Q: What does DFT-r2SCAN give for the Mn-Pd-Zn compound MnPd₆Zn (P4/mmm, No. 123)?
A: The modulus of rigidity (G) is 50.1 GPa, the Young's modulus (Y) is 137 GPa, the Poisson's ratio ν is 0.36, the mass density is 10.7 g/cm3, the modulus of hydrostatic compression is 166 GPa and the universal anisotropy index A^U is 1.3.

Q: What does DFT-r2SCAN give for the (0001) face of La-Ni-Rh compound LaNi₂Rh₃ (P6/mmm, No. 191) (terminated by half a plane of LaNi₂, with 3 Rh beneath)?
A: The electron work function is 3.29 eV.

Task: estimate the DFT-r2SCAN result for Sr2Mg6Al3 (P-62m).
Answer: spectral extent of optical hyperbolicity 0.00 eV and average interband dielectric loss factor ε″ over the 800–2500 nm band 43

Q: What does DFT-r2SCAN give for the lithium thulium yttrium sulfide Li₄Tm₃YS₈ (R3̄m, No. 166)?
A: The effective hole mass parallel to the ab plane is 2.1 mₑ and the c-axis hole mass m_h,c is 0.46 mₑ.

Q: What does DFT-r2SCAN give for the palladium copper selenide Pd₁₂Cu₆Se (R3̄, No. 148)?
A: The ω_p is 2.44 eV, the square root of the mean-square Fermi velocity is 1.89 ×10⁵ m/s, the figure of merit ρ_0λ is 19.1 ×10⁻¹⁶ Ω m², the smallest principal plasma frequency is 2.33 eV, the maximum plasma energy ħω_p is 2.64 eV and the resistivity–mean free path product along the best axis is 17.4 ×10⁻¹⁶ Ω m².

Q: What does DFT-r2SCAN give for the lithium barium osmium oxide LiBa₃OsO₆ (R3̄c, No. 167)?
A: The E(VB) − E(VB−1) in the spin channel of the valence-band maximum is 0.00 eV.

Task: estimate the DFT-r2SCAN result for the Ni-Rh compound Ni₄Rh (I4/m, No. 87) (remark: metallic, and in good metals electrons carry most of the heat).
Answer: K/μ 2.17, longitudinal wave velocity 6.05 km s⁻¹, shear wave velocity 3.23 km s⁻¹, average sound velocity 3.61 km s⁻¹, Debye temperature 479 K and minimum lattice thermal conductivity 1.4 W/m-K

Q: What does r2SCAN+rVV10 give for Sr₃Cu₂O₄I₂ (I4/mmm, No. 139)?
A: The E_above_hull is 1 meV atom⁻¹, the atomization energy per atom is 4.58 eV/atom, the mass density is 5.57 g/cm3 and the SOC-corrected formation energy is -1.994 eV/atom.